First-principles data

Crystal; Symmetry; Functional; Colour CIELAB (L*); Colour CIELAB (a*); Colour CIELAB (b*); Colour CIELAB (C*)
TiRu4Sn3; I4/mmm; DFT-r2SCAN; 77; -1; -1; 1
InHfRh2; I4/mmm; DFT-r2SCAN; 73; 3; 1; 3
Pd5YSi; P4/mmm; DFT-r2SCAN; 80; -3; 1; 3
Sr3Pt7Si2; R-3m; DFT-r2SCAN; 79; 2; 5; 5
Zn4Y; Cmcm; DFT-r2SCAN; 75; 15; 5; 16
Au2Ba2SbAs; P-6m2; r2SCAN+rVV10; 74; -3; 9; 9
aluminum (Al); P-62m; DFT-r2SCAN; 97; 0.00; 0.00; 0.00
Tl5Ca3; Cmcm; DFT-r2SCAN; 88; 0.00; 5; 5
AuPtSr2; Amm2; DFT-r2SCAN; 72; 0.00; 2; 2
Ni4MgCa5; C2/m; DFT-r2SCAN; 76; 3; -1; 3
CaAcMg2; Fm-3m; DFT-r2SCAN; 80; 3; -2; 4
In3AuPd2Y3; P-62m; DFT-r2SCAN; 79; -3; 6; 7
CoLa5Sb2; Pbam; r2SCAN+rVV10; 73; 0.00; 2; 2
Co2HfSiB; I4mm; DFT-r2SCAN; 76; 1; 6; 6
Li3TiPt4; I4/mmm; DFT-r2SCAN; 83; 4; 4; 6
Mn2Pd3In; Cmmm; DFT-r2SCAN; 80; 0.00; -1; 1
La5Ni2Ge; I4/mcm; DFT-r2SCAN; 81; -1; 1; 1
Ru2ErSi2; I4/mmm; DFT-r2SCAN; 74; -3; 7; 7
Ga6PtBa; P4/mmm; DFT-r2SCAN; 78; 3; 1; 3
GaCu8; I4/mmm; DFT-r2SCAN; 87; 6; 12; 14
Ga5Cu3Sr2; P-4m2; DFT-r2SCAN; 83; 0.00; 3; 3
InPt2Mg4Ge; P-6m2; DFT-r2SCAN; 79; 3; 8; 9
YTi2Al20; Fd-3m; DFT-r2SCAN; 87; 0.00; 3; 3
AlAu; P21/m; DFT-r2SCAN; 81; 3; -3; 4
AuIr2Ti3; P4/mmm; DFT-r2SCAN; 78; -3; 3; 4
MnSr2O3Cl; P4/nmm; r2SCAN+U; 39; 2; 3; 4
Zn3In2Ga4; Fmmm; DFT-r2SCAN; 95; 0.00; 0.00; 0.00
RhMnCaSi2; I-4m2; DFT-r2SCAN; 76; -1; 6; 6
IrNiZr4; I422; DFT-r2SCAN; 81; -1; 3; 3
La2Rh4ZnAs3; P-4m2; DFT-r2SCAN; 74; 4; -1; 4
Zr2ScN2; Immm; DFT-r2SCAN; 70; -1; -7; 7
Al2CuZr8; P4/mmm; DFT-r2SCAN; 81; -3; 4; 5